[HSE] Nb3ScO6 (space group P6322): calculated VBM–CBM gap = 1.9 eV
[r²SCAN] Np3HgRb2O12 (space group C2/m): calculated VBM–CBM gap = 0.8 eV
[HSE] TmTl3F6 (space group P21/c) (remark: 4f levels left out): calculated VBM–CBM gap = 4.9 eV
[HSE] Rb2CaThS4 (space group P2/m): calculated VBM–CBM gap = 3.2 eV
[DFT-LDA] MgAg4Sn (space group F-43m), on the lattice of MgCu4Sn: calculated VBM–CBM gap = 0.0 eV
[HSE06+D3] AuAsS (space group Pca21): calculated VBM–CBM gap = 1.0 eV
[HSE] Sc0.5In0.5TaO4 (space group P2/c), configurationally random alloy: calculated VBM–CBM gap = 5.5 eV
[DFT-LDA] Zr3S4Te2 (space group P3m1), (0001)-plane biaxial strain: -2%: calculated VBM–CBM gap = 0.0 eV
[r²SCAN] AlY4N3 (space group P63/mmc): calculated VBM–CBM gap = 0.0 eV
[HSE] TiCaBaO4 (space group P21/c): calculated VBM–CBM gap = 5.9 eV
[r²SCAN] Co2WHf3Ge3 (space group Amm2): calculated VBM–CBM gap = 0.0 eV
[TASK] HfZr5N8 (space group R-3m): calculated VBM–CBM gap = 1.5 eV
[OFR2] Li4Au (space group I4/m): calculated VBM–CBM gap = 0.0 eV
[DD-RSH-CAM] GaAlN2 (space group Pmn21), -4.5% biaxial strain in the (001) plane, other dimensions held: calculated VBM–CBM gap = 5.5 eV
[HSE] In4C4PH12ClF12 (space group F-43m): calculated VBM–CBM gap = 0.5 eV
[RS-DDH] ScInCl6 (space group C2): calculated VBM–CBM gap = 6.1 eV